{"compound": "Cs2SiCl5Br", "space_group": "I4mm", "system": "on the lattice of Cs2GeCl5Br", "method": "PBEsol", "remark": "without LO-TO splitting", "highest-frequency Γ mode without LO–TO splitting [1/cm]": 409}
{"compound": "C3H6N10O3", "space_group": "P1, triclinic", "system": "P = 2 GPa", "method": "PBEsol+D3(BJ)", "directionally averaged hole effective mass (harmonic mean) [m_0]": 1.760}
{"compound": "VWPt6", "space_group": "P-6m2, hexagonal", "method": "r2SCAN", "shear modulus μ [GPa]": 103, "Young's modulus of elasticity [GPa]": 275, "Poisson's ratio": 0.33, "calculated density [g/cm³]": 19.4, "bulk modulus −V(∂P/∂V) [GPa]": 277, "Ranganathan–Ostoja-Starzewski anisotropy index": 0.35}
{"compound": "Mg2CoO4", "space_group": "Fd-3m, cubic", "method": "r2SCAN+SOC", "orbital magnetic moment of oxygen with spins along [110] [μB]": 0.002, "O orbital magnetic moment (spin quantization axis along c) [μB]": 0.002}